DFT results

When Ag<sub>5</sub>In<sub>2</sub>Ga<sub>4</sub> [C2/m] is calculated with DFT-r2SCAN, the electrons per atom (filled shells, Ag 4d) is 9.8, the band centre from the Fermi level (filled shells, Ag 4d) is -5.17 eV, the electrons per atom (filled shells, In 5s) is 1.2, the band centre from the Fermi level (filled shells, In 5s) is -5.51 eV, the electrons per atom (filled shells, In 5p) is 2.1 and the band centre from the Fermi level (filled shells, In 5p) is -3.68 eV.
When RhPSe [Pbca] is calculated with DFT-r2SCAN, the electrons per atom (filled shells, Rh 4d) is 8.2, the band centre from the valence band top (filled shells, Rh 4d) is -2.91 eV, the electrons per atom (filled shells, P 3p) is 3.3, the band centre from the valence band top (filled shells, P 3p) is -3.94 eV, the electrons per atom (filled shells, Se 4p) is 4.3 and the band centre from the valence band top (filled shells, Se 4p) is -3.84 eV.
When BiSbOSe<sub>2</sub> [P4/nmm] is calculated with r²SCAN+rVV10, the electrons per atom (filled shells, Bi 6s) is 1.8, the band centre from the valence band top (filled shells, Bi 6s) is -10.22 eV, the electrons per atom (filled shells, Bi 6p) is 1.5, the band centre from the valence band top (filled shells, Bi 6p) is -4.87 eV, the electrons per atom (filled shells, Sb 5s) is 1.8 and the band centre from the valence band top (filled shells, Sb 5s) is -9.23 eV.
When SrPb<sub>2</sub>IrO<sub>6</sub> [P2<sub>1</sub>/c] is calculated with DFT-r2SCAN, the electrons per atom (filled shells, O 2p) is 4.9 and the band centre from the Fermi level (filled shells, O 2p) is -3.42 eV.
We ran DFT-r2SCAN on Ni<sub>3</sub>InAs [Pbcm] and found that its electrons per atom (filled shells, Ni 3d) is 8.9, its band centre from the Fermi level (filled shells, Ni 3d) is -2.04 eV, its electrons per atom (filled shells, In 5s) is 1.2, its band centre from the Fermi level (filled shells, In 5s) is -6.13 eV, its electrons per atom (filled shells, In 5p) is 2.2 and its band centre from the Fermi level (filled shells, In 5p) is -3.79 eV.
When TiV<sub>2</sub>Cu [P4mm] is calculated with DFT-r2SCAN, the electrons per atom (filled shells, Ti 3d) is 3.0, the band centre from the Fermi level (filled shells, Ti 3d) is -1.40 eV, the electrons per atom (filled shells, V 3d) is 4.0, the band centre from the Fermi level (filled shells, V 3d) is -1.39 eV, the electrons per atom (filled shells, Cu 3d) is 9.6 and the band centre from the Fermi level (filled shells, Cu 3d) is -3.36 eV.
When Li<sub>2</sub>PaBr<sub>6</sub> [P-31m] is calculated with r²SCAN+rVV10, the electrons per atom (filled shells, Pa 6d) is 2.3, the electrons per atom (filled shells, Pa 5f) is 1.8, the band centre from the valence band top (filled shells, Pa 5f) is -1.31 eV, the electrons per atom (filled shells, Br 4p) is 5.4 and the band centre from the valence band top (filled shells, Br 4p) is -3.48 eV.
When KNbO3 [Pm-3m] is calculated with DFT-r2SCAN, the electrons per atom (filled shells, K 3p) is 6.0, the band centre from the valence band top (filled shells, K 3p) is -11.14 eV, the electrons per atom (filled shells, Nb 4d) is 2.5, the band centre from the valence band top (filled shells, Nb 4d) is -3.63 eV, the electrons per atom (filled shells, O 2p) is 4.9 and the band centre from the valence band top (filled shells, O 2p) is -2.22 eV.
When Ba2Ni3F10 [C2/m] is calculated with r²SCAN+U, the electrons per atom (filled shells, Ba 5p) is 6.0, the band centre from the valence band top (filled shells, Ba 5p) is -9.79 eV, the electrons per atom (filled shells, Ni 3d) is 8.1, the band centre from the valence band top (filled shells, Ni 3d) is -1.66 eV, the electrons per atom (filled shells, F 2p) is 5.8 and the band centre from the valence band top (filled shells, F 2p) is -2.84 eV.
We ran DFT-r2SCAN on La<sub>8</sub>Ir<sub>3</sub> [R-3] and found that its electrons per atom (filled shells, La 5d) is 2.1, its band centre from the Fermi level (filled shells, La 5d) is -1.76 eV, its electrons per atom (filled shells, La 4f) is 0.2, its band centre from the Fermi level (filled shells, La 4f) is -1.99 eV, its electrons per atom (filled shells, Ir 5d) is 7.9 and its band centre from the Fermi level (filled shells, Ir 5d) is -2.86 eV.
We ran r²SCAN+U on Cs2CrH4F10 [P21/c] and found that its electrons per atom (filled shells, F 2p) is 5.6 and its band centre from the valence band top (filled shells, F 2p) is -2.89 eV.
When C4H8Cl2CuN2O4 [C2/c] is calculated with r²SCAN+rVV10, the electrons per atom (filled shells, N 2p) is 2.2, the band centre from the valence band top (filled shells, N 2p) is -7.33 eV, the electrons per atom (filled shells, H 1s) is 0.5, the band centre from the valence band top (filled shells, H 1s) is -7.21 eV, the electrons per atom (filled shells, Cu 3d) is 9.3 and the band centre from the valence band top (filled shells, Cu 3d) is -1.93 eV.
We ran DFT-r2SCAN on La<sub>6</sub>Mg<sub>23</sub>Te [Fm-3m] and found that its electrons per atom (filled shells, La 5d) is 3.0, its band centre from the Fermi level (filled shells, La 5d) is -1.36 eV, its electrons per atom (filled shells, La 4f) is 0.1, its band centre from the Fermi level (filled shells, La 4f) is -1.02 eV, its electrons per atom (filled shells, Te 5s) is 1.6 and its band centre from the Fermi level (filled shells, Te 5s) is -11.79 eV.
We ran DFT-r2SCAN on Th<sub>3</sub>AmO<sub>8</sub> [R-3m] and found that its electrons per atom (filled shells, Am 5f) is 5.8, its band centre from the valence band top (filled shells, Am 5f) is -1.45 eV, its electrons per atom (filled shells, O 2p) is 4.7 and its band centre from the valence band top (filled shells, O 2p) is -2.82 eV.
We ran DFT-r2SCAN on Sr<sub>2</sub>CaPt<sub>7</sub>B<sub>2</sub> [R-3m] and found that its electrons per atom (filled shells, Pt 5d) is 9.1, its band centre from the Fermi level (filled shells, Pt 5d) is -3.59 eV, its electrons per atom (filled shells, B 2p) is 2.6 and its band centre from the Fermi level (filled shells, B 2p) is -5.37 eV.
We ran DFT-r2SCAN on TlZnScF6 [Imma] and found that its electrons per atom (filled shells, Sc 3d) is 1.0, its band centre from the valence band top (filled shells, Sc 3d) is -3.49 eV, its electrons per atom (filled shells, F 2p) is 5.7 and its band centre from the valence band top (filled shells, F 2p) is -2.76 eV.
We ran r²SCAN+rVV10 on (CNS3Br)(AsF6) [P-1] and found that its electrons per atom (filled shells, N 2p) is 3.3, its band centre from the valence band top (filled shells, N 2p) is -4.54 eV, its electrons per atom (filled shells, S 3p) is 3.5, its band centre from the valence band top (filled shells, S 3p) is -4.29 eV, its electrons per atom (filled shells, Br 4p) is 4.8 and its band centre from the valence band top (filled shells, Br 4p) is -2.65 eV.
We ran DFT-r2SCAN on MnNi14Ga [Amm2] and found that its electrons per atom (filled shells, Ga 4p) is 2.8 and its band centre from the Fermi level (filled shells, Ga 4p) is -4.50 eV.
We ran DFT-r2SCAN on Y<sub>3</sub>AuGa<sub>3</sub>Ge<sub>2</sub> [P-62m] and found that its electrons per atom (filled shells, Ga 4p) is 2.2, its band centre from the Fermi level (filled shells, Ga 4p) is -3.80 eV, its electrons per atom (filled shells, Ge 4s) is 1.3, its band centre from the Fermi level (filled shells, Ge 4s) is -9.06 eV, its electrons per atom (filled shells, Ge 4p) is 2.9 and its band centre from the Fermi level (filled shells, Ge 4p) is -3.16 eV.
We ran r²SCAN+rVV10 on C40H20F10O6 [P-1] and found that its electrons per atom (filled shells, F 2p) is 5.2 and its band centre from the valence band top (filled shells, F 2p) is -6.82 eV.
We ran DFT-r2SCAN on melilite-type Ba<sub>2</sub>CdGe<sub>2</sub>O<sub>7</sub> and found that its electrons per atom (filled shells, Ba 5p) is 5.9, its band centre from the valence band top (filled shells, Ba 5p) is -10.09 eV, its electrons per atom (filled shells, Cd 4d) is 10, its band centre from the valence band top (filled shells, Cd 4d) is -5.80 eV, its electrons per atom (filled shells, Ge 4s) is 0.5 and its band centre from the valence band top (filled shells, Ge 4s) is -6.31 eV.
When Na3Pb2US6 [C2/m] is calculated with DFT-r2SCAN, the electrons per atom (filled shells, S 3p) is 4.7 and the band centre from the valence band top (filled shells, S 3p) is -1.87 eV.
We ran DFT-r2SCAN on Hf3Ti2Zn [Cmmm] and found that its electrons per atom (filled shells, Hf 5d) is 3.3, its band centre from the Fermi level (filled shells, Hf 5d) is -1.51 eV, its electrons per atom (filled shells, Ti 3d) is 2.9, its band centre from the Fermi level (filled shells, Ti 3d) is -1.19 eV, its electrons per atom (filled shells, Zn 3d) is 9.9 and its band centre from the Fermi level (filled shells, Zn 3d) is -6.96 eV.
We ran DFT-r2SCAN on Sc<sub>4</sub>RhPt<sub>2</sub>Zn [R-3m] and found that its electrons per atom (filled shells, Zn 3d) is 9.9 and its band centre from the Fermi level (filled shells, Zn 3d) is -7.61 eV.